Simulation summary

When monoclinic LiNiP2O7 in C2, #5 is calculated with GGA-PBEsol (remark: another spin order may be lower), the total magnetic moment is 1.00 μB per formula unit.
When monoclinic TaVTe4Se4 in P2, #3 is calculated with GGA-PBEsol, the total magnetic moment is 0.39 μB per formula unit.
When hexagonal Ta-Au-Zn compound TaAuZn in P6_3/mmc, #194 is calculated with r²SCAN, the magnetic moment per formula unit is 0.00 μB.
When cubic platinum boride (Pt2B) in Pa-3, #205 is calculated with r²SCAN, the total spin moment is 0.00 μB/formula unit.
We ran r2SCAN+rVV10 on monoclinic divanadium pentoxide in P2_1/m, #11 and found that its magnetic moment per formula unit is 0.00 μB.
When tetragonal scandium titanium silicide (Sc2TiSi) in P4_2/n, #86 is calculated with r²SCAN, the total spin moment is 1.93 μB per formula unit.
When monoclinic ditantalum pentoxide in C2/m, #12 is calculated with r²SCAN, the magnetic moment is 0.00 μB/formula unit.
We ran HSE on orthorhombic thallium gold iodide (TlAuI2) in Pnnm, #58 and found that its net moment is 0.00 μB/formula unit.
We ran r2SCAN+rVV10 on orthorhombic Cu2SiS3 in Cmc2_1, #36 and found that its total magnetic moment per formula unit is 0.00 μB.
When trigonal strontium manganese copper antimonide (Sr3Mn2Cu2Sb4) in P-3m1, #164 is calculated with r2SCAN+rVV10, the total spin moment per formula unit is 0.00 μB.
When monoclinic cesium trifluorostannate in Cc, #9 is calculated with r2SCAN+rVV10, the total magnetic moment is 0.00 μB per formula unit.
When hexagonal hafnium cobalt boride (HfCo3B2) in P6/mmm, #191 is calculated with r²SCAN, the magnetic moment is 0.00 μB/formula unit.
We ran GGA-PBE on hexagonal Mn2PAs in P-6m2, #187 (remark: other calculations of this phase find no net moment) and found that its magnetic moment is 4.93 μB/formula unit.
We ran r²SCAN on tetragonal Y-Co compound YCo2 in I4_1/amd, #141 and found that its net moment per formula unit is 2.22 μB.
When tetragonal lithium nickel dioxide in I4_1/amd, #141 is calculated with r²SCAN (remark: the magnetic order is undecided), the net moment per formula unit is 1.0 μB.
When hexagonal Y-Zn-Sn compound YZnSn in P6_3/mmc, #194 is calculated with GGA-PBEsol, the net magnetic moment is 0.00 μB per formula unit.